DFT results

BaGeS3 (space group No. 14)
functional: HSE06
calculated E_gap: 2.92 eV

GaIn4Mg15 (space group No. 123)
functional: r2SCAN
unscreened Drude plasma energy: 7.40 eV
minimum Drude plasma frequency over polarization directions: 7.22 eV
lowest plasmon frequency: 11.54 eV
−ε1/ε2 at 633 nm: 1.7
solar absorptivity of the opaque material: 17 %
T_vis of a 10 nm film: 19 %

Zr2HfC3 (1 1 0) surface (space group No. 139), film thickness 9.3 Å
functional: r2SCAN
E_vac − EF: 3.94 eV

Cu2Y2O2SeS (space group No. 99), holes
functional: r2SCAN + SOC
thermopower at 600 K for a doping level of 1e+18 cm⁻³: 706 μV K⁻¹
thermopower at 600 K for a doping level of 1e+19 cm⁻³: 508 μV K⁻¹
thermopower at 600 K for a doping level of 1e+20 cm⁻³: 313 μV K⁻¹
thermopower at 600 K for a doping level of 1e+21 cm⁻³: 135 μV K⁻¹